Computed values

Y2ScRh3 (P4/mmm) by BEEF-vdW → E_f -0.9 eV/atom
Mg2BeHgZn2Te6 (C2), applied [100]–[010] shear of +2.25% by GGA-PBEsol (remark: doubtful) → orientationally averaged electronic relative permittivity ε_r,∞ 8.304, direction-averaged n(0) 2.882
Li2CdGeF8 (Cmmm) by r2SCAN + SOC → valence-band spin splitting 0.00 meV, k-linear spin-splitting coefficient of the valence band 0.00 eV Å, conduction band spin-splitting energy 0.00 meV, k-linear conduction-band spin-splitting coefficient 0.00 eV Å
baddeleyite-structured ZrO2 (111)–Ag (111) interface by r2SCAN+rVV10 with HSE06 band edges → n-SBH 1.35 eV